| Compound | Symmetry | Functional | Result |
|---|---|---|---|
| Am2(CO3)2(C2O4)·2H2O | Amm2 | DFT-r2SCAN | cell volume 607.6 Å³; number of atoms in the cell 44; volume per atom 13.81 Å³ |
| Al$_{7}$PAs$_{4}$Sb$_{2}$ | R3m | GFN1-xTB (tight binding) | unit cell volume (hexagonal axes) 949.9 Å³; number of formula units Z 3 |
| Mg2ZnO3 | C2/c | r2SCAN+rVV10 | volume of the unit cell 224.9 Å³; number of formula units Z 4 |
| CuCdAlTe$_{3}$ | Cm | r2SCAN+rVV10 | unit cell volume (12 atoms) 352.2 Å³ |
| AuAgCu | I4mm | DFT-HSE06 | volume of the unit cell 94.68 Å³; number of formula units Z 2 |
| Na$_{8}$GaAl$_{4}$HSi$_{6}$BO$_{26}$F | P1 | DFT-r2SCAN | volume of the conventional unit cell (Z = 1) 640.3 Å³ |
| ZrSn$_{2}$GeO$_{8}$ | I-4 | rigid-ion Morse (force field) | cell volume (Z = 2) 263.6 Å³ |
| Pb$_{5}$SSe$_{2}$Te$_{2}$ | R3m | PET-MAD-S 1.6 (machine-learned potential) | volume of the unit cell (hexagonal axes, 30 atoms) 934.8 Å³; volume per atom 31.16 Å³ |